r2SCAN+rVV10 predicts that Bi2RuLa4 (space group I4/mmm, no. 139) has a density of states at the Fermi level of 0.71 per eV per atom.
r2SCAN meta-GGA predicts that Ga2NiTm (space group Cmcm, no. 63) has a density of states at the Fermi level of 0.35 per eV per atom.
r2SCAN meta-GGA gives Li2YMnSe4 (space group P2/m) a density of states at the Fermi level of 0.23 per eV per atom.
r2SCAN meta-GGA predicts that Ta2TeSe2 (space group P21/m) has a density of states at the Fermi level of 0.39 per eV per atom.
r2SCAN meta-GGA predicts that CuPtCo (space group P4/nmm, no. 129) has a density of states at the Fermi level of 0.54 per eV per atom.
r2SCAN meta-GGA gives Y3Pd2 (space group R-3) a density of states at the Fermi level of 1.03 per eV per atom.
r2SCAN meta-GGA gives GaCoTi (space group R3m, no. 160) a density of states at the Fermi level of 0.36 per eV per atom.
r2SCAN meta-GGA predicts that Cu3Ni2La2 (space group C2/m, no. 12) has a density of states at the Fermi level of 0.56 per eV per atom.